Task: estimate the r²SCAN result for Mn₂N (dimanganese nitride) (P-31m) (spins up-up-down) (remark: doubtful).
Answer: mean atomic volume 10.7 Å³/atom

Q: What does PBEsol give for Sn₄WO₁₁ (P-1)?
A: The formation energy per atom is -1.82 eV per atom.

Q: What does optPBE-vdW give for GeC (germanium carbide) (Ama2)?
A: The formation energy per atom is 0.78 eV per atom.

Q: What does r2SCAN+U give for ZnCrRhO4 (Imma)?
A: The ΔE_hull is 0.0 meV per atom and the crystal density is 6.33 g/cc.

Task: estimate the r²SCAN result for alpha-AlF3 (R-3c).
Answer: r2SCAN electronic dielectric constant 1.93

Task: estimate the TASK result for a (110)-oriented film of Ta₄Rh (about 10 Å thick ({310} on the underlying cubic axes), with Nb for the outermost Ta).
Answer: electronic DOS in a window of about ±0.2 eV centered on the Fermi energy 1.071 states/eV per atom

Q: What does r²SCAN give for Cr₂Ni₃Rh₄ (C2/m)?
A: The ħω_p is 4.03 eV, the r.m.s. Fermi speed is 3.01 ×10⁵ m/s, the ρλ is 10.0 ×10⁻¹⁶ Ω m², the minimum plasma frequency is 3.61 eV, the maximum plasma frequency is 4.32 eV and the product of bulk resistivity and mean free path (ρ0λ) along the optimal axis is 9.05 ×10⁻¹⁶ Ω m².

Task: estimate the r2SCAN+rVV10 with HSE06 band edges result for cubic silver phosphate (110) grown on cubic aluminum antimonide (110).
Answer: VBO (Ag₃PO₄ − AlSb) -1.26 eV and CBO (Ag₃PO₄ − AlSb) -1.05 eV

Task: estimate the r2SCAN+rVV10 with HSE06 band edges result for the trigonal tantalum hemicarbide (01-11)/orthorhombic strontium hafnate (010) contact (remark: this method failed a lab check: a barrier's change between two metals on one substrate).
Answer: Schottky barrier Φn 1.60 eV and Schottky barrier Φp 4.14 eV

Task: estimate the r2SCAN+rVV10 result for CrNbSe₅ (P2₁/m).
Answer: ħω_p 1.43 eV, r.m.s. Fermi speed 2.63 ×10⁵ m/s, ρλ 69.4 ×10⁻¹⁶ Ω m², minimum plasma frequency 0.77 eV, maximum plasma frequency 2.09 eV and product of bulk resistivity and mean free path (ρ0λ) along the optimal axis 35.2 ×10⁻¹⁶ Ω m²

Q: What does vdW-DF-cx give for a sheet of WTe2 (P-6m2) (2 layers)?
A: The energy of cleavage is 0.43 J/m2.

Q: What does r2SCAN+rVV10 with HSE06 band edges give for hydrogen in an interstitial position in Cu₂CdGeTe₂Se₂ (C2) (remark: further charges may be stable)?
A: The transition level (+/−) above Ev is 0.75 eV and the transition level (+/−) below Ec is 0.03 eV.

Q: What does r2SCAN+rVV10 give for CaYbInS4 (Pnma)?
A: The electric field gradient Vzz at Ca is 0.21 ×10²¹ V/m², the ηQ(Ca) is 0.89, the Ca quadrupolar coupling magnitude is 0.204 MHz, the highest Ca NQR frequency is 0.040 MHz, the electric field gradient Vzz at In is 6.02 ×10²¹ V/m² and the ηQ(In) is 0.83.

Q: What does r²SCAN give for K₂Ac₂Ti₃O₁₀ (I4/mmm)?
A: The ΔE(VB1–VB2) is 0.00 eV.

Q: What does r2SCAN+rVV10 give for K₆MnTe₄ (P6₃mc)?
A: The bandgap pressure coefficient αP is 0.4 meV/GPa, the calculated derivative of the band gap with respect to ln V is -0.01 eV, the calculated derivative of the smallest direct gap with respect to ln V is 0.08 eV, the d ln M/d ln V is 0.02 and the bulk modulus of elasticity is 16.2 GPa.

Q: What does r2SCAN+U give for Mg₆CrVO₈ (P4/mmm)?
A: The V quadrupolar coupling magnitude is 0.051 MHz and the highest V NQR frequency is 0.011 MHz.